First-principles data

| crystal | space group | functional | remark | top zone-centre optical mode [cm^-1] |
|---|---|---|---|---|
| Li6VCl8 | Fm-3m | r2SCAN+U | without LO-TO splitting | 398 |